Calculated properties

| Compound | Symmetry | Functional | Formation energy per atom [eV atom⁻¹] |
|---|---|---|---|
| Ba$_2$CoN$_2$ | C2/m, no. 12 | r2SCAN | -0.55 |
| La$_2$Ni$_{15}$Au$_2$ | R-3m, no. 166 | r2SCAN | -0.11 |
| RbCdSbBr6 | P312, no. 149 | OFR2 | -1.18 |
| Ba$_2$HoInS$_5$ | Cmc2$_1$, no. 36 | r²SCAN+rVV10 | -2.06 |